Calculated properties

- Ag2MnSiSe4 (space group I-42m): r2SCAN+SOC magnetocrystalline anisotropy energy per unit volume 0.12 MJ/m³, magnetocrystalline energy 0.15 meV per magnetic atom
- Co₂Sc (space group P6₃/mmc, No. 194): r2SCAN+SOC magnetocrystalline anisotropy energy per unit volume 0.60 MJ/m³, magnetocrystalline energy 0.077 meV per magnetic atom, μ₀H_a 2.2 T, κ (magnetic hardness) 1.26, BH_max limit 94 kJ/m³, spin contribution to the magnetization 0.69 T
- CoRhZnSn (space group F-43m): r2SCAN+SOC magnetocrystalline anisotropy energy per unit volume -0.44 MJ/m³, magnetocrystalline energy -0.16 meV per magnetic atom
- Rh₆FeNb (space group P4/mmm, No. 123): r2SCAN+SOC magnetocrystalline anisotropy energy per unit volume 0.27 MJ/m³, magnetocrystalline energy 0.19 meV per magnetic atom, μ₀H_a 1.6 T, κ (magnetic hardness) 1.39, BH_max limit 35 kJ/m³, spin contribution to the magnetization 0.42 T
- PdMnAs (space group P-62m, No. 189): r2SCAN+SOC magnetocrystalline anisotropy energy per unit volume -0.14 MJ/m³, magnetocrystalline energy -0.041 meV per magnetic atom, spin contribution to the magnetization 0.98 T
- WFeN₂ (space group P6₃/mmc, No. 194): r2SCAN+SOC magnetocrystalline anisotropy energy per unit volume 2.49 MJ/m³, magnetocrystalline energy 0.61 meV per magnetic atom
- Pd₆Co₂Cr (space group Fmmm, No. 69): r2SCAN+SOC magnetocrystalline anisotropy energy per unit volume 0.71 MJ/m³, magnetocrystalline energy 0.19 meV per magnetic atom, spin contribution to the magnetization 0.16 T
- Mn₃AsN (space group I4/mcm, No. 140): r2SCAN+SOC magnetocrystalline anisotropy energy per unit volume 0.26 MJ/m³, magnetocrystalline energy 0.037 meV per magnetic atom